Computed values

Q: What does r2SCAN give for LaRu2 in P63/mmc?
A: The cell volume V (12 atoms) is 226.0 Å³.

Task: estimate the BLYP result for Ru2Al3 in I4/mmm.
Answer: unit cell volume 145.3 Å³, number of atoms in the cell 10 and volume per atom 14.53 Å³

Task: estimate the GFN1-xTB (tight binding) result for SnSi3 in P-4m2.
Answer: unit cell volume 96.45 Å³ and number of formula units Z 1

Task: estimate the r2SCAN+rVV10 result for thulium(III) telluride in Fddd.
Answer: cell volume 2641 Å³, number of atoms in the cell 80 and volume per atom 33.01 Å³

Q: What does r2SCAN give for Ba7SrSi16 in Pm?
A: The cell volume is 695.5 Å³ and the number of atoms in the cell is 24.

Task: estimate the r2SCAN+rVV10 result for Ba2AuAs in R-3m.
Answer: cell volume (hexagonal axes, Z = 3) 442.8 Å³ and volume per atom 36.90 Å³

Task: estimate the PBE result for Ba2PbHf3O9 in P4/mmm.
Answer: volume of the unit cell (15 atoms) 222.1 Å³

Task: estimate the PBEsol result for TiPb in Cmcm.
Answer: unit cell volume (8 atoms) 170.8 Å³

Task: estimate the HSE06 result for AgAlGeSe4 in I-4.
Answer: unit-cell volume (14 atoms) 358.9 Å³ and volume per atom 25.63 Å³

Task: estimate the r2SCAN result for sodium orthothiosilicate in P-421c.
Answer: cell volume V 396.9 Å³, number of atoms in the cell 18 and volume per atom 22.05 Å³

Task: estimate the rVV10 result for Kr in Fm-3m.
Answer: unit cell volume 169.3 Å³ and number of atoms in the cell 4

Task: estimate the PBE result for K2TaNbO6 in R3m.
Answer: unit-cell volume (hexagonal axes) 396.2 Å³, number of atoms in the cell 30 and volume per atom 13.21 Å³

Q: What does rigid-ion Morse (force field) give for ordered Zr0.75Ti0.25O2 in C222?
A: The unit cell volume (24 atoms) is 325.3 Å³ and the volume per atom is 13.56 Å³.

Task: estimate the PET-OMAD-S (machine-learned potential) result for zinc silicon nitride in R3m.
Answer: conventional cell volume (hexagonal axes) 125.6 Å³ and number of formula units Z 3

Task: estimate the HSE06 result for Cs2SnSe3 in Cmcm.
Answer: cell volume 935.4 Å³ and number of atoms in the cell 24

Task: estimate the PET-MAD-S 1.6+D3(BJ) (machine-learned potential) result for LiNbRhIn in F-43m.
Answer: volume of the unit cell 247.8 Å³ and number of formula units Z 4

Q: What does SevenNet-l3i5 (machine-learned potential) give for YRu4As2P10 in P1?
A: The cell volume V (17 atoms) is 271.2 Å³ and the volume per atom is 15.96 Å³.

Q: What does r2SCAN give for CsY2CuS4 in Cmcm?
A: The conventional cell volume (32 atoms) is 777.0 Å³ and the volume per atom is 24.28 Å³.

Task: estimate the MACE-MPA-0 (machine-learned potential) result for zirconium monosilicide in Pm-3m.
Answer: volume of the conventional unit cell (Z = 1) 37.03 Å³

Task: estimate the PBEsol result for Hf2ZrTiO2 in C2/m.
Answer: volume of the unit cell (24 atoms) 347.4 Å³ and volume per atom 14.47 Å³

Task: estimate the MACE-MPA-0 (machine-learned potential) result for In4GaAs3Sb2 in Cm.
Answer: unit cell volume 619.8 Å³ and number of formula units Z 2

Task: estimate the r2SCAN+rVV10 result for TaZnAl2 in I-4m2.
Answer: cell volume (Z = 2) 123.1 Å³

Q: What does BEEF-vdW give for BaSiP2O8 in C2/m?
A: The unit-cell volume is 310.0 Å³ and the number of formula units Z is 2.

Q: What does PET-MAD-S 1.6 (machine-learned potential) give for BaSrMgAs2 in Cmc21?
A: The volume of the conventional unit cell (Z = 4) is 611.7 Å³ and the volume per atom is 30.59 Å³.

Task: estimate the PET-OMAD-S (machine-learned potential) result for GaAl3Sb4 in I-42m.
Answer: volume of the conventional unit cell 463.8 Å³ and number of atoms in the cell 16

Q: What does r2SCAN give for LaMg2Si2 in P4/mmm?
A: The unit-cell volume (5 atoms) is 108.6 Å³.

Q: What does r2SCAN give for Ir2Pt in P-3m1?
A: The unit cell volume (Z = 2) is 87.36 Å³ and the volume per atom is 14.56 Å³.

Q: What does PBE give for ZrSiCSn in Pmm2?
A: The unit cell volume is 75.00 Å³ and the number of formula units Z is 1.

Q: What does r2SCAN0 give for pyrite-type manganese disulfide?
A: The unit-cell volume (Z = 4) is 228.4 Å³.

Q: What does PBEsol give for V2CuAu3 in Pm?
A: The cell volume V is 90.92 Å³ and the number of atoms in the cell is 6.

Task: estimate the MACE-MPA-0 (machine-learned potential) result for Ga2NP in P3m1.
Answer: unit cell volume (4 atoms) 64.40 Å³ and volume per atom 16.10 Å³

Q: What does PET-OMAD-S (machine-learned potential) give for zirconium monosulfide in P4/nmm?
A: The cell volume (4 atoms) is 68.95 Å³.